Computed values

compound, symmetry, theory, result
monoclinic Ba2 P2 Se6, P2_1/c, r²SCAN+rVV10 and r²SCAN, electron Frohlich coupling 1.95; electron polaron binding 33 meV; electron polaron mass 1.3 m_e; mean longitudinal polar phonon 17 meV
tetragonal N4 W1 Zn3, I-42m, DFT-r2SCAN, electron Frohlich coupling 1.01; electron polaron binding 70 meV; electron polaron mass 0.89 m_e; mean longitudinal polar phonon 69 meV
tetragonal In2 S8 Zn5, I-4m2, DFT-r2SCAN, electron Frohlich coupling 0.662; electron polaron binding 23 meV; electron polaron mass 0.22 m_e; hole Frohlich coupling 1.47; hole polaron binding 52 meV; mean longitudinal polar phonon 34 meV
monoclinic S2 Si1, P2_1/c, r²SCAN+rVV10 and r²SCAN, electron Frohlich coupling 0.615; electron polaron binding 37 meV; electron polaron mass 0.64 m_e; hole Frohlich coupling 1.15; hole polaron binding 70 meV; hole polaron mass 2.5 m_e